PET-OMAD-S (machine-learned potential) gives antifluorite Mg$_2$C a conventional cell volume of 160.0 Å³ and a number of atoms in the cell of 12.
PBEsol predicts that Nb$_4$TaC$_5$ (space group I4/m) has a conventional cell volume of 220.0 Å³ and a number of formula units Z of 2.
r2SCAN gives LiCuS (space group Pnma) a conventional cell volume (12 atoms) of 207.8 Å³.
HSE06 gives CdGaAlTe$_4$ (space group I$\bar{4}$) a conventional cell volume (14 atoms) of 460.7 Å³.
r2SCAN gives Fe$_4$InSb$_{12}$ (space group Im$\bar{3}$) a conventional cell volume of 790.5 Å³, a number of atoms in the cell of 34 and a volume per atom of 23.25 Å³.
r²SCAN+rVV10 gives CoNiCl$_6$ (space group P$\bar{3}$1m) a conventional cell volume of 169.9 Å³, a number of formula units Z of 1 and a volume per atom of 21.24 Å³.
r²SCAN+rVV10 predicts that Pd$_3$Te$_2$ (space group Pnn2) has a conventional cell volume (10 atoms) of 213.6 Å³ and a volume per atom of 21.36 Å³.
r²SCAN+U predicts that V$_2$W$_2$O$_{11}$ (space group P$\bar{1}$) has a conventional cell volume of 389.7 Å³ and a number of atoms in the cell of 30.